1. cobalt zinc silicide (Co2ZnSi) (Fm-3m), (110) slab, d_slab = 7.9 Å: r2SCAN electron work function 5.01 eV
2. Mn2CoPtN (P4/mmm): r2SCAN N(E_F) 0.37 per eV per atom
3. P-3m1 ZrTe2(0001)/P4mm PbTiO3(100) stack: r2SCAN+rVV10 (remark: this method failed a lab check: work of separation) interface separation energy 0.379 J/m²
4. Rb2NpBr4Cl2 (C2/m): r2SCAN+U principal component of the electric field gradient at the rubidium site -1.39 ×10²¹ V/m², rubidium electric field gradient (EFG) asymmetry parameter 0.02, modulus of the rubidium nuclear quadrupole coupling e²Qq/h 4.48 MHz, position of the highest-frequency peak in the rubidium NQR spectrum 2.24 MHz, principal component of the electric field gradient at the bromine site 10.4 ×10²¹ V/m², bromine electric field gradient (EFG) asymmetry parameter 0.35
5. cesium potassium aluminum fluoride (Cs2KAl3F12) (R-3m), hole-type charge carriers: r2SCAN with spin–orbit coupling (remark: The holes are so heavy that they may hop rather than move in bands, which the calculation assumes) maximum PF/τ at 300 K 10 ×10¹⁰ W/(m K² s), maximum PF/τ at 600 K 9.7 ×10¹⁰ W/(m K² s), maximum PF/τ at 900 K 9.5 ×10¹⁰ W/(m K² s)
6. stannite Cu2CdGeSe4 (I-42m): PBEsol formation energy -0.30 eV/atom
7. Ag6Te2Se (C2/m): r2SCAN (remark: has imaginary modes) minimum phonon frequency (negative if imaginary) -22 cm^-1
8. hafnium zirconium niobium nitride (HfZr5NbN7) (R3m), point defect V_Zr[0] (site 2 of 5), 42 atoms per supercell: PBEsol density of states N(E) averaged over approximately E_F ± 0.4 eV 0.303 states/eV per atom
9. strontium niobium selenide (SrNb5Se8) (C2/m): r2SCAN net transport spin polarization along the majority-spin direction 0.00 %, minimum plasma frequency over all directions 0.54 eV, maximum plasma frequency over all directions 2.97 eV, bulk resistivity times mean free path, ρ_0λ 59.4 10⁻¹⁶ Ω m², best-axis ρλ product 21.7 10⁻¹⁶ Ω m², (ρλ)_max (worst axis) 571.0 10⁻¹⁶ Ω m²
10. dithallium oxide (Tl2O) (R-3m): revPBE (remark: it relaxed far from the starting structure) formation energy -0.52 eV/atom; vs observed: formation enthalpy = -178.7 kJ/mol (298 K)
11. sodium calcium aluminum phosphide (Na3Ca3AlP4) (P63mc), T = 600 K: r2SCAN ω at 50% κ_ph accumulation (100 nm grains) 53 cm^-1, ω at 90% κ_ph accumulation (100 nm grains) 195 cm^-1
12. lanthanum yttrium indium selenide (LaYIn2Se4) (P2/m): r2SCAN+rVV10 √⟨u_a²⟩ of In at 298 K 0.171 angstrom, In rms displacement from equilibrium along b, ⟨u_b²⟩^(1/2), at 298 K 0.166 angstrom, square root of the c-axis mean-square displacement (MSD) of In at 298 K 0.203 angstrom, √⟨u_a²⟩ of Se at 298 K 0.109 angstrom, Se rms displacement from equilibrium along b, ⟨u_b²⟩^(1/2), at 298 K 0.104 angstrom, square root of the c-axis mean-square displacement (MSD) of Se at 298 K 0.113 angstrom
13. MgTiTeO6 (P-31c), electron transport: HSE06 with spin–orbit coupling maximum PF/τ at 300 K 5.6 ×10¹⁰ W/(m K² s), maximum PF/τ at 600 K 16 ×10¹⁰ W/(m K² s), maximum PF/τ at 900 K 21 ×10¹⁰ W/(m K² s)
14. barium platinum vanadium oxide (BaPtV2O8) (C2/m): r2SCAN frequency of the strongest IR mode 715 cm^-1, integrated intensity of the strongest infrared absorption band 4620 km/mol, total intensity of the IR-active modes 11012 km/mol, highest infrared-active longitudinal optical mode frequency 958 cm^-1
15. ScGaTe3 (Cmc21): HSE06+D3(BJ) calculated minimum vertical band gap 0.808 eV, hole effective mass (harmonic mean over directions) 0.268 m_0
16. scandium aluminum chloride (ScAlCl6) (C2): r2SCAN+rVV10 mean atoms-in-molecules (AIM) basin volume for Sc 9.5 Å³, mean atoms-in-molecules (AIM) basin volume for Al 4.2 Å³, mean atoms-in-molecules (AIM) basin volume for Cl 29.6 Å³